DFT results

[DFT-PBEsol] As4Hf2NiPd3Zr in Cm, #8: volume of the unit cell (22 atoms) = 417.8 Å³
[BEEF-vdW] CuPdZn4 in C2/m, #12: volume of the unit cell = 173.7 Å³, number of atoms in the cell = 12, volume per atom = 14.48 Å³
[MACE-MPA-0 (machine-learned potential)] hetaerolite (zinc manganite): volume of the unit cell (Z = 4) = 322.2 Å³
[DFT-r2SCAN] Al3GaIn3N7 in Cm, #8: volume of the unit cell (28 atoms) = 352.7 Å³
[DFT-r2SCAN] Mg2N3Nb in C2/c, #15: volume of the unit cell = 294.2 Å³, number of formula units Z = 4
[r2SCAN+rVV10] BiCo5Ge2 in P63/mmc, #194: volume of the unit cell = 213.9 Å³, number of formula units Z = 2
[PET-OMat-S (machine-learned potential)] As2BiGa4N in I-42m, #121: volume of the unit cell (16 atoms) = 348.5 Å³, volume per atom = 21.78 Å³
[DFT-r2SCAN] Ag3Ca2Sc in P4/mmm, #123: volume of the unit cell (6 atoms) = 139.0 Å³
[MACE-MPA-0 (machine-learned potential)] AsLa2Pd in Cmcm, #63: volume of the unit cell (16 atoms) = 450.5 Å³, volume per atom = 28.16 Å³
[DFT-PBEsol] beta-Nb2N in P-31m: volume of the unit cell (9 atoms) = 118.7 Å³
[DFT-r2SCAN] La2Ni2Zn in C2/m, #12: volume of the unit cell (10 atoms) = 203.4 Å³
[DFT-r2SCAN] B2CeOs2 in Fddd, #70: volume of the unit cell (40 atoms) = 596.8 Å³, volume per atom = 14.92 Å³
[DFT-PBE] AsGaLuP in Pmm2, #25: volume of the unit cell (4 atoms) = 107.1 Å³
[DFT-HSE06] AsCuFPb in P4/nmm, #129: volume of the unit cell (8 atoms) = 144.9 Å³
[DFT-r2SCAN] AgMgZn in P-6m2, #187: volume of the unit cell (3 atoms) = 51.90 Å³
[DFT-r2SCAN] Zr5Ir3 in P63/mcm: volume of the unit cell = 309.0 Å³, number of formula units Z = 2